Calculated properties

Calculations on a Mg substitutional on Ga complexed with a Hf substitutional on Ga in beta-Ga2O3 with r²SCAN yield an E_b ((Hf_Ga-Mg_Ga)^{+} from Hf_Ga^{+} + Mg_Ga^{0}, positive = bound) of 0.24 eV and an E_b ((Hf_Ga-Mg_Ga)^{0} from Hf_Ga^{+} + Mg_Ga^{-}, positive = bound) of 0.56 eV. With PBE0, we obtain for a Sr substitutional on Hf complexed with a S substitutional on O in monoclinic HfO2 in #14 an E_b ((S_O-Sr_Hf)^{2+} from S_O^{4+} + Sr_Hf^{2-}, positive = bound) of 2.96 eV, an E_b ((S_O-Sr_Hf)^{0} from S_O^{2+} + Sr_Hf^{2-}, positive = bound) of 1.70 eV and an E_b ((S_O-Sr_Hf)^{2-} from S_O^{0} + Sr_Hf^{2-}, positive = bound) of 0.52 eV. With PBE0, we obtain for interstitial Na complexed with a B substitutional on Si in quartz (O2Si) in #154 (remark: the host may rearrange around B_Si–Na_i(-2); some electrons of B_Si–Na_i(-2) may be the host's own; the host may rearrange around Na_i(-1)) an E_b ((B_Si-Na_i)^{2-} from B_Si^{-} + Na_i^{-}, positive = bound) of 0.01 eV. Calculations on Sn on In's site next to interstitial O in bixbyite In2O3 in Ia-3 with r²SCAN yield an E_b ((Sn_In-O_i)^{+} from Sn_In^{+} + O_i^{0}, positive = bound) of 0.05 eV and an E_b ((Sn_In-O_i)^{-} from Sn_In^{+} + O_i^{2-}, positive = bound) of 0.89 eV. With HSE, we obtain for interstitial F complexed with a N substitutional on O in monoclinic O2Zr (remark: N_O–F_i(+6) can rearrange into a lower defect; the host may rearrange around N_O–F_i(+6); N_O–F_i(+6) may not be converged; N_O–F_i can rearrange into a lower defect; F_i(+1) can rearrange into a lower defect; F_i can rearrange into a lower defect) an E_b (Fermi level at the host's own trapped hole's level, positive = bound) of 1.60 eV. Calculations on interstitial H complexed with interstitial H in rutile O2Sn in #136 with PBE0 yield an E_b ((H_i-H_i)^{2+} from H_i^{+} + H_i^{+}, positive = bound) of -0.31 eV. Calculations on N on O's site next to Si on Ga's site in InGaZnO4 in P2/m (an ordered alloy) with HSE yield an E_b ((N_O-Si_Ga)^{2+} from N_O^{+} + Si_Ga^{+}, positive = bound) of 0.27 eV, an E_b ((N_O-Si_Ga)^{+} from N_O^{0} + Si_Ga^{+}, positive = bound) of 0.02 eV and an E_b ((N_O-Si_Ga)^{0} from N_O^{-} + Si_Ga^{+}, positive = bound) of 0.64 eV. Calculations on an O substitutional on Se complexed with a Mo substitutional on W in 2H-Se2W with r²SCAN yield an E_b ((Mo_W-O_Se)^{0} from Mo_W^{0} + O_Se^{0}, positive = bound) of -0.06 eV. Calculations on La on Hf's site next to La on Zr's site in HfZrO4 in Pc (an ordered alloy) with PBE0 yield an E_b ((La_Hf-La_Zr)^{0} from La_Hf^{0} + La_Zr^{0}, positive = bound) of 0.79 eV and an E_b ((La_Hf-La_Zr)^{2-} from La_Hf^{-} + La_Zr^{-}, positive = bound) of -0.06 eV. Calculations on an oxygen–magnesium divacancy in cubic MgO in #225 with r²SCAN yield an E_b ((V_Mg-V_O)^{+} from V_Mg^{-} + V_O^{2+}, positive = bound) of 1.91 eV, an E_b ((V_Mg-V_O)^{0} from V_Mg^{2-} + V_O^{2+}, positive = bound) of 2.63 eV, an E_b ((V_Mg-V_O)^{-} from V_Mg^{2-} + V_O^{+}, positive = bound) of 1.38 eV and an E_b ((V_Mg-V_O)^{2-} from V_Mg^{2-} + V_O^{0}, positive = bound) of 0.14 eV. With HSE, we obtain for C on N's site next to a vacancy of Al in wurtzite AlN in P63mc (remark: C_N–v_Al(0) can rearrange into a lower defect; C_N–v_Al can rearrange into a lower defect; v_Al can rearrange into a lower defect) an E_b (neutral pair from neutral constituents, positive = bound) of 2.10 eV. With HSE, we obtain for a Mg substitutional on Si complexed with an Al substitutional on Si in beta-N4Si3 in #176 (remark: the host may rearrange around Al_Si–Mg_Si(+1)) an E_b ((Al_Si-Mg_Si)^{+} from Al_Si^{0} + Mg_Si^{0} + h⁺, positive = bound) of 0.49 eV. Calculations on C on B's site next to a vacancy of N in h-BN in P63/mmc with r²SCAN (remark: C_B–v_N can rearrange into a lower defect) yield an E_b ((C_B-V_N)^{2+} from C_B^{+} + V_N^{+}, positive = bound) of -1.29 eV, an E_b ((C_B-V_N)^{+} from C_B^{+} + V_N^{0}, positive = bound) of 0.88 eV, an E_b ((C_B-V_N)^{0} from C_B^{0} + V_N^{0}, positive = bound) of 2.02 eV and an E_b ((C_B-V_N)^{2-} from C_B^{-} + V_N^{-}, positive = bound) of 3.93 eV. Calculations on a Sc substitutional on Si complexed with a Mg substitutional on Si in 4H-CSi with HSE yield an E_b (Fermi level at the valence band maximum, positive = bound) of 0.03 eV, an E_b (Fermi level in the middle of the gap, positive = bound) of -0.68 eV, an E_b (Fermi level at the conduction band minimum, positive = bound) of -0.91 eV and an E_b (neutral pair from neutral constituents, positive = bound) of 0.21 eV. With HSE, we obtain for O on P's site next to Se on P's site in zinc-blende InP in F-43m an E_b ((O_P-Se_P)^{2+} from O_P^{+} + Se_P^{+}, positive = bound) of -0.18 eV. Calculations on a Zr substitutional on Al complexed with a C substitutional on O in α-Al2O3 in #167 with HSE (remark: C_O–Zr_Al(+7) has rearranged away from the named sites; C_O–Zr_Al(+7) may not be converged; the host may rearrange around C_O–Zr_Al(+7); C_O(+6) may not be converged) yield an E_b ((C_O-Zr_Al)^{7+} from C_O^{6+} + Zr_Al^{+}, positive = bound) of -2.65 eV.